Simulation summary

Y2Ni4AuAs3 (P-4m2) by r2SCAN → number of electrons in occupied 4d states per Y atom 2.2, mean energy of the filled yttrium 4d states measured from the Fermi level -2.93 eV, number of electrons in occupied 3d states per Ni atom 8.9, mean energy of the filled nickel 3d states measured from the Fermi level -1.95 eV, number of electrons in occupied 5d states per Au atom 9.6, mean energy of the filled gold 5d states measured from the Fermi level -5.29 eV
Se3 Si1 Te4 Y8 (#166) by r2SCAN+rVV10 → V$_{zz}$ at the Si nucleus 0.06 ×10²¹ V/m², asymmetry parameter η of the Si EFG tensor 0.00, V$_{zz}$ at the Se nucleus 1.51 ×10²¹ V/m², asymmetry parameter η of the Se EFG tensor 0.33
Ga2 Nb2 V1 (#127) by r2SCAN → modulus of the vanadium nuclear quadrupole coupling e²Qq/h 1.64 MHz, highest-frequency V NQR line 0.351 MHz, V$_{zz}$ at the Ga nucleus -1.87 ×10²¹ V/m², asymmetry parameter η of the Ga EFG tensor 0.52, modulus of the gallium nuclear quadrupole coupling e²Qq/h 7.73 MHz, highest-frequency Ga NQR line 4.04 MHz
ordered AlP$_{0.8}$Sb$_{0.2}$ (#160), (0001) in-plane biaxial strain of -0.5% by HSE06 → calculated energy gap 0.45 eV
In1 K3 P2 (#72), bands: hse06, direction: fastest, kelvin: 300, field: 100, length: 50, mass: 0.28 by ensemble Monte Carlo (on r2SCAN's valleys corrected by HSE06, with an input set by hand) (remark: with an input chosen by hand) → maximum electron drift velocity 0.99 10⁷ cm/s, field strength at which the electron drift velocity rises to 90% of its maximum 89 kV/cm, field E$_{peak}$ of maximum electron drift velocity 120 kV/cm, percentage fall in electron velocity from its maximum on doubling the field 29 %, v$_{drift}$ (electrons, F = 100 kV/cm) 0.96 10⁷ cm/s, mean electron energy ⟨E⟩ (F = 100 kV/cm) 0.193 eV
claudetite (As2O3) (P21/c) by PET-OMat (a learned potential that was trained on PBE), at its own relaxed structure and not DFT's → formation energy per atom -1.19 eV/atom [experiment: formation enthalpy = -312.8 kcal/mol for As4O6, or -1.356 eV/atom (monoclinic, 298 K)]
Li4 N7 Zr5 (#164) by r2SCAN → B$_{0}$ 176 GPa
Fe$_{3}$Cm(BO$_{3}$)$_{4}$ (#155) by r2SCAN+U shifted to the HSE06 gap → E$_{onset}$ (direct absorption, α = 1/μm) 3.83 eV, calculated offset of the absorption onset above the band gap 0.09 eV, E$_{onset}$ (direct absorption, α = 10/μm) 4.14 eV, absorption coefficient at 589 nm from direct transitions 0.00 per μm, limiting efficiency of a 0.5-micrometre-thick solar cell based on the direct absorption spectrum 0.2 %
Mo1 N2 (#187) by HSE06 with spin–orbit coupling → Seebeck coefficient S of the undoped material at 600 K 167 μV K⁻¹, Seebeck coefficient S of the undoped material at 900 K 115 μV K⁻¹
AgAu2TaTe4 (P-42c), (100) surface by r2SCAN+rVV10 → surface IP 4.40 eV
C$_{15}$H$_{20}$O$_{4}$S (#2) by r2SCAN+rVV10 → hull distance 180 meV atom⁻¹, cohesive energy (E$_{coh}$) 4.66 eV/atom, ρ$_{calc}$ 1.44 g/cm3
chalcopyrite CuBSe$_{2}$, (100) in-plane biaxial strain of -4.5% by PET-OMat-S (machine-learned potential) → minimum optical phonon frequency ω$_{min}$ at the Γ point (imaginary modes negative) 47.59 cm-1
Hf2 N3 Ti2 (#12) by r2SCAN → ρ$_{calc}$ 9.79 g/cm3, energy above the convex hull of competing phases 0 meV atom⁻¹, cohesive energy (E$_{coh}$) 6.98 eV/atom, total DOS at the Fermi energy 0.42 per eV per atom
LiNbO3-type LiTaO$_{3}$ by r2SCAN0 → calculated energy gap 6.60 eV [experiment: band gap = 4.7 eV]
Ba2 O9 P2 V1 (#15) by r2SCAN+U and HSE06 → low-frequency dielectric constant 8.6
TiMnPt6 (P4/mmm) by r2SCAN → L* 84, a* -2, b* (CIELAB color) 0.00, C* 2